r2SCAN+rVV10 with HSE06 band edges predicts that a La_{i} center in La4N2Se3 (C2/c) (remark: further charges may be stable) has an emission FWHM at 300 K for hole capture in charge state +2 of 0.28 eV. r2SCAN+rVV10 predicts that MgWO4 (magnesium tungstate) (C2/c) has a phonon cut-off frequency ν_max of 960 cm⁻¹, a highest zone-center longitudinal optical phonon frequency of 960 cm⁻¹, an average phonon frequency ⟨ω⟩ of 409 cm⁻¹, an equivalent Debye temperature for the first phonon frequency moment of 785 K, a widest gap in the phonon density of states of 89 cm⁻¹ and a zero-point energy correction of 76.1 meV per atom. GGA-PBEsol gives intermetallic Ti6HfV2In3 (Cmmm) a calculated band-gap energy of 0.0 eV. LDA gives TiAgZnGa (Pmmm) (remark: doubtful: it includes the strain energy of another functional's geometry) a ΔEf of -0.2 eV atom⁻¹. r²SCAN gives LaAuO3 (Pbcm) a specific heat at constant volume at 298 K of 0.262 J g⁻¹ K⁻¹. r²SCAN predicts that GaVO2 (C2/m) has a mean-field ordering temperature of 364 K, a bandwidth of spin-wave excitations of 181 meV and a spin-wave velocity along the fastest direction of 21 km s⁻¹. r²SCAN predicts that intermetallic Mg6AgAl2 (P-62m) has an elastic tensor component C11 of 99.6 GPa, an elastic tensor component C12 of 36.1 GPa, an elastic tensor component C13 of 36.4 GPa, an elastic tensor component C33 of 65.8 GPa and an elastic tensor component C44 of 21.5 GPa. r2SCAN shifted to the HSE06 gap predicts that La3Al2RhO9 (P-3m1) has an E_onset (direct absorption, α = 1/μm) of 4.11 eV, a calculated absorption onset energy minus bandgap of 0.59 eV, an E_onset (direct absorption, α = 10/μm) of 4.91 eV, a linear absorption coefficient (direct transitions, 589 nm) of 0.00 per μm and an ideal solar cell efficiency for a 0.5 μm thick absorber with direct absorption only of 0.0 %. r²SCAN gives yttrium silver germanide (Y2AgGe) (P21/m) a ρ × λ (worst axis) of 39.2 ×10⁻¹⁶ Ω m² and a spin polarization of the current of 34 %. r²SCAN gives intermetallic La5ZnSn3 (P63/mcm) a V/N of 32 Å^3/atom. rev-vdW-DF2 predicts that MgSbSe3 (R-3) (remark: doubtful) has an electron effective mass of 0.50 m₀. r²SCAN gives intermetallic Y3Pt2Ga7 (Cmmm) a calculated band gap with SOC of 0.00 eV. r²SCAN predicts that La2NiPd4As3 (P-4m2) has an occupation n_4d per Pd atom of 9.2, a barycentre of the filled part of the Pd 4d band referenced to the Fermi energy of -3.50 eV, an occupation n_4s per As atom of 1.5, a barycentre of the filled part of the As 4s band referenced to the Fermi energy of -11.69 eV, an occupation n_4p per As atom of 3.6 and a barycentre of the filled part of the As 4p band referenced to the Fermi energy of -3.77 eV. r2SCANh gives Zn6STe5 (C222) a calculated band-gap energy of 2.2 eV. r2SCAN+rVV10 gives LiGdPo2 (R-3m) a V/N of 31 Å^3/atom. r²SCAN gives intermetallic CrRuGa (I4mm) a bare plasma frequency ωpl of 3.69 eV, a Fermi velocity vF (rms) of 3.51 ×10⁵ m/s, a ρλ of 13.1 ×10⁻¹⁶ Ω m², a minimum unscreened plasma frequency of 2.74 eV, a Drude plasma energy (maximum over directions) of 4.08 eV and a ρλ along the most favorable axis of 10.8 ×10⁻¹⁶ Ω m². r²SCAN gives intermetallic Hf2Cu (P4/mmm) a ΔEf of -0.1 eV atom⁻¹. r²SCAN gives intermetallic Y2Ga3Al (Fmmm) an average interband dielectric loss factor ε″ over the 800–2500 nm band of 12. r²SCAN gives scandium titanium phosphide (ScTi2P) (Cmcm) a λ_dip (reflectance) of 470 nm and a reflectivity at the dip of 42 %. r²SCAN predicts that the (110) surface of ZnSiN2 (zinc silicon nitride) (P-42c) has a surface formation energy of 2.2 J/m^2. r²SCAN predicts that lanthanum cerium palladium silicide (LaCe2Pd4Si4) (Immm) has a net magnetization of 0.0 μ_B/atom. r2SCAN+rVV10 predicts that a Ba(110) coating on SrHfO3(001) has an equilibrium interfacial distance d0 of 1.79 Å. r2SCAN+rVV10 gives cesium beryllium hafnium telluride (Cs2BeHfTe4) (Fddd) a principal EFG component Vzz at the Cs site of 4.16 ×10²¹ V/m², a (Vxx − Vyy)/Vzz at the Cs site of 0.67, a modulus of the cesium nuclear quadrupole coupling e²Qq/h of 0.345 MHz, a maximum cesium nuclear quadrupole resonance (NQR) frequency of 0.070 MHz, a principal EFG component Vzz at the Be site of -0.066 ×10²¹ V/m² and a (Vxx − Vyy)/Vzz at the Be site of 0.19. r²SCAN predicts that titanium chromium silicide (TiCrSi) (P-62m) has a reflectivity (450 nm) of 56 %, a reflectivity (550 nm) of 51 %, a reflectivity (633 nm) of 52 % and a reflectivity (650 nm) of 53 %.